Simulation summary

Compound, Symmetry, Case, Method, Result
AgPtAsO6, #163, -, r2SCAN, Ag phonon band center 141 1/cm; Pt phonon band center 196 1/cm; As phonon band center 273 1/cm; O phonon band center 467 1/cm
RbZn(HSeO3)2Cl, #13, vacancy on the Cl sublattice (V_Cl), r2SCAN with HSE06 band edges, (+/0) level relative to the valence band maximum 4.18 eV; (+/0) level's depth below the conduction band minimum 1.72 eV; (0/−) level relative to the valence band maximum 4.25 eV; (0/−) level's depth below the conduction band minimum 1.65 eV
strontium aluminum arsenide (Sr3Al2As4), #15, As antisite on the Al site (As_Al), r2SCAN+rVV10 with HSE06 band edges, "ZPL energy for hole capture by the -1 charge state 1.29 eV; lattice reorganization energy λ (h⁺ capture, initial q = -1) 0.50 eV; mean phonon energy Eph for capture of a hole by the -1 charge state 19 meV; lower bound to the Huang-Rhys S factor for hole capture at a centre in charge state -1 27.0; classical hole capture barrier from the configuration coordinate diagram (initial charge -1) 0.31 eV; luminescence peak if a centre of charge -1 captures a hole radiatively 0.79 eV"
tetragonal Zr2Cu (107), -, -, r2SCAN, surface energy 1.88 J/m²